Calculated properties

Compound & Space group & Theory & Result \\
\hline
MgSr12Ba3 & P4/mmm & r²SCAN & energy above the convex hull 46 meV atom⁻¹; cohesive energy of the solid 1.81 eV per atom; N(EF) 1.17 per eV per atom; unrenormalised electronic heat capacity coefficient 44.0 mJ/(mol K²); crystal density 2.77 g/cm3 \\
Y8CP3Te4 & R-3m & r2SCAN+rVV10 & energy above the convex hull 19 meV atom⁻¹; cohesive energy of the solid 5.58 eV per atom; N(EF) 0.35 per eV per atom; unrenormalised electronic heat capacity coefficient 13.3 mJ/(mol K²); crystal density 5.54 g/cm3; formation energy with SOC -1.635 eV per atom \\
HfCu3Te4 & P-43m & r2SCAN+rVV10 & energy above the convex hull 50 meV atom⁻¹; cohesive energy of the solid 4.01 eV per atom; N(EF) 0.68 per eV per atom; unrenormalised electronic heat capacity coefficient 12.72 mJ/(mol K²); crystal density 7.06 g/cm3; formation energy with SOC -0.376 eV per atom \\
Al2ZnAu4Sc & R-3m & r²SCAN & energy above the convex hull 86 meV atom⁻¹; cohesive energy of the solid 3.78 eV per atom; N(EF) 0.38 per eV per atom; unrenormalised electronic heat capacity coefficient 7.12 mJ/(mol K²); crystal density 11.62 g/cm3; formation energy with SOC -0.502 eV per atom \\
InCa2SrO & P4/mmm & r2SCAN+rVV10 & energy above the convex hull 36 meV atom⁻¹; cohesive energy of the solid 3.93 eV per atom; N(EF) 0.50 per eV per atom; unrenormalised electronic heat capacity coefficient 5.90 mJ/(mol K²); crystal density 4.07 g/cm3 \\
Ni2Ti13 & P-1 & r²SCAN & energy above the convex hull 41 meV atom⁻¹; cohesive energy of the solid 4.75 eV per atom; N(EF) 1.03 per eV per atom; unrenormalised electronic heat capacity coefficient 36.5 mJ/(mol K²); crystal density 5.06 g/cm3 \\
LaSe2S & Cmcm & r2SCAN+rVV10 & energy above the convex hull 38 meV atom⁻¹; cohesive energy of the solid 4.74 eV per atom; N(EF) 0.17 per eV per atom; unrenormalised electronic heat capacity coefficient 1.60 mJ/(mol K²); crystal density 5.65 g/cm3 \\
GaRu5W2B2 & P4/mbm & r²SCAN & energy above the convex hull 0.0 meV atom⁻¹; cohesive energy of the solid 6.59 eV per atom; N(EF) 0.23 per eV per atom; unrenormalised electronic heat capacity coefficient 5.4 mJ/(mol K²); crystal density 12.93 g/cm3; formation energy with SOC -0.314 eV per atom \\
InHfAu2 & P4/mmm & r²SCAN & energy above the convex hull 120 meV atom⁻¹; cohesive energy of the solid 4.29 eV per atom; N(EF) 0.42 per eV per atom; unrenormalised electronic heat capacity coefficient 3.96 mJ/(mol K²); crystal density 14.55 g/cm3; formation energy with SOC -0.398 eV per atom \\
Ir2B3 & P63/mmc & r²SCAN & energy above the convex hull 64 meV atom⁻¹; cohesive energy of the solid 6.71 eV per atom; N(EF) 0.21 per eV per atom; unrenormalised electronic heat capacity coefficient 2.50 mJ/(mol K²); crystal density 13.63 g/cm3; formation energy with SOC -0.135 eV per atom \\
Ti4AsN2 & Cmcm & r²SCAN & energy above the convex hull 61 meV atom⁻¹; cohesive energy of the solid 5.95 eV per atom; N(EF) 0.46 per eV per atom; unrenormalised electronic heat capacity coefficient 7.63 mJ/(mol K²); crystal density 5.68 g/cm3 \\
FeCr3Nb2 & R-3m & r²SCAN & energy above the convex hull 133 meV atom⁻¹; cohesive energy of the solid 4.54 eV per atom; N(EF) 0.75 per eV per atom; unrenormalised electronic heat capacity coefficient 10.62 mJ/(mol K²); crystal density 8.00 g/cm3 \\
Mn4Fe3Ga2 & P-1 & r²SCAN & energy above the convex hull 83 meV atom⁻¹; cohesive energy of the solid 3.68 eV per atom; N(EF) 0.51 per eV per atom; unrenormalised electronic heat capacity coefficient 10.80 mJ/(mol K²); crystal density 7.27 g/cm3 \\
In2Pd2Y & P4/nmm & r²SCAN & energy above the convex hull 111 meV atom⁻¹; cohesive energy of the solid 4.10 eV per atom; N(EF) 0.52 per eV per atom; unrenormalised electronic heat capacity coefficient 6.15 mJ/(mol K²); crystal density 8.26 g/cm3 \\
Pd4Ti2HfAs4 & Pm & r²SCAN & energy above the convex hull 19 meV atom⁻¹; cohesive energy of the solid 4.75 eV per atom; N(EF) 0.14 per eV per atom; unrenormalised electronic heat capacity coefficient 3.7 mJ/(mol K²); crystal density 8.84 g/cm3; formation energy with SOC -0.780 eV per atom \\
YCo3P2 & C2/m & r²SCAN & energy above the convex hull 44 meV atom⁻¹; cohesive energy of the solid 5.03 eV per atom; N(EF) 0.37 per eV per atom; unrenormalised electronic heat capacity coefficient 5.22 mJ/(mol K²); crystal density 7.04 g/cm3 \\